Calculated properties

Calculations on MgAl₂ intermetallic (I4₁/amd, No. 141) with r²SCAN yield a lightness in the CIE L*a*b* color space of 95, a CIE 1976 a* coordinate of -1, a colour coordinate b* of -1 and a C* (CIELAB color) of 1. With r²SCAN, we obtain for Sr₃Rh₃Cu₈ intermetallic (Immm, No. 71) a lightness in the CIE L*a*b* color space of 78, a CIE 1976 a* coordinate of 0.00, a colour coordinate b* of 1 and a C* (CIELAB color) of 1. With r²SCAN+rVV10, we obtain for SnBi intermetallic (P4/nmm, No. 129) a lightness in the CIE L*a*b* color space of 83, a CIE 1976 a* coordinate of 2, a colour coordinate b* of -3 and a C* (CIELAB color) of 4. With r²SCAN, we obtain for Ca₂RhPt₃Al₄ intermetallic (P-4m2, No. 115) a lightness in the CIE L*a*b* color space of 83, a CIE 1976 a* coordinate of 1, a colour coordinate b* of 4 and a C* (CIELAB color) of 4. Calculations on BaYPd₂Ga₂ intermetallic (P-3m1, No. 164) with r²SCAN yield a lightness in the CIE L*a*b* color space of 81, a CIE 1976 a* coordinate of 1, a colour coordinate b* of 15 and a C* (CIELAB color) of 15. Calculations on LaGa₄Al intermetallic (Cmcm, No. 63) with r²SCAN yield a lightness in the CIE L*a*b* color space of 88, a CIE 1976 a* coordinate of 0.00, a colour coordinate b* of 4 and a C* (CIELAB color) of 4. With r²SCAN, we obtain for Hf₃Ni₁₂Sn intermetallic (P4/mmm, No. 123) a lightness in the CIE L*a*b* color space of 83, a CIE 1976 a* coordinate of -2, a colour coordinate b* of 7 and a C* (CIELAB color) of 7. Calculations on Ag₄SbTe (P4/mmm, No. 123) with r²SCAN yield a lightness in the CIE L*a*b* color space of 67, a CIE 1976 a* coordinate of 3, a colour coordinate b* of -3 and a C* (CIELAB color) of 5. With r²SCAN, we obtain for YPdZn (C2/m) a lightness in the CIE L*a*b* color space of 81, a CIE 1976 a* coordinate of 4, a colour coordinate b* of 14 and a C* (CIELAB color) of 14. With r²SCAN, we obtain for Y5CuAu4 (P4/mmm) a lightness in the CIE L*a*b* color space of 68, a CIE 1976 a* coordinate of 8, a colour coordinate b* of 8 and a C* (CIELAB color) of 11. Calculations on K₃Hg₂ intermetallic (Immm, No. 71) with r²SCAN yield a lightness in the CIE L*a*b* color space of 86, a CIE 1976 a* coordinate of 0.00, a colour coordinate b* of 27 and a C* (CIELAB color) of 27. With r²SCAN, we obtain for YbMgCd2 (Fm-3m) a lightness in the CIE L*a*b* color space of 81, a CIE 1976 a* coordinate of -1, a colour coordinate b* of -1 and a C* (CIELAB color) of 1. With r²SCAN, we obtain for LaScNi2Si4 (Amm2) a lightness in the CIE L*a*b* color space of 76, a CIE 1976 a* coordinate of 0.00, a colour coordinate b* of 3 and a C* (CIELAB color) of 3. With r²SCAN, we obtain for the zirconium iridium phosphide Zr₂IrP (P2₁/m, No. 11) a lightness in the CIE L*a*b* color space of 74, a CIE 1976 a* coordinate of 1, a colour coordinate b* of 2 and a C* (CIELAB color) of 2. Calculations on PrAuAl (Pnma) with r²SCAN yield a lightness in the CIE L*a*b* color space of 77, a CIE 1976 a* coordinate of 4, a colour coordinate b* of 10 and a C* (CIELAB color) of 10. With r²SCAN, we obtain for the ruthenium zinc phosphide RuZnP (Pnma, No. 62) a lightness in the CIE L*a*b* color space of 74, a CIE 1976 a* coordinate of -3, a colour coordinate b* of 0.00 and a C* (CIELAB color) of 3.